## Y3Ru2Al9 (Immm), neutral Ru vacancy, 28-atom cell, from the pure elements
vdW-DF-cx results
remark: doubtful: it includes the strain energy of another functional's geometry
formation energy: 2.2 eV

## monoclinic Ca<sub>2</sub>GaSn<sub>2</sub> (#12)
DFT (r2SCAN) results
permittivity at 633 nm (ε1): 4.8
permittivity at 633 nm (ε2): 22

## melilite-type Ca<sub>2</sub>MgSi<sub>2</sub>O<sub>7</sub>
DFT (r2SCAN) results
strongest Raman line: 912 cm-1
strongest Raman line percent of area: 31
strongest Raman line efficiency: 27 ×10⁻⁹ per cm per sr
total Raman efficiency: 89 ×10⁻⁹ per cm per sr
mean electronic permittivity: 2.75

## monoclinic CuRhSe<sub>4</sub> (#12)
DFT (r2SCAN) results
states at the Fermi level: 0.26 per eV per atom